First-principles data

1. Mg6GeO8 (Fm-3m): r2SCAN+rVV10 atomic volume 9.8 Å^3/atom
2. Ba5Nb3O13 (P63/m): r2SCAN atomic volume 19.3 Å^3/atom